When LiCuNb2Se6 (space group R3) is calculated with MACE-MPA-0 (machine-learned potential), the unit-cell volume (hexagonal axes) is 633.1 Å³ and the number of atoms in the cell is 30. When CsSb (space group P63/mmc) is calculated with r2SCAN meta-GGA, the conventional cell volume is 300.1 Å³, the number of formula units Z is 2 and the volume per atom is 75.01 Å³.